Computed values

triclinic MnIn₂CrO₆ [P1] | r²SCAN+U shifted to the HSE06 gap | refractive index n at 53° from [010] (λ = 589 nm) 2.12 | index of refraction at 589 nm for light polarized 7° from the c-axis 2.33 | n(589 nm) at 12° from the a axis 2.34
trigonal ZnS₂O₆Cl₂ [P3̄] | r²SCAN+rVV10 shifted to the HSE06 gap | no(589 nm) 1.58 | nc(589 nm) 1.71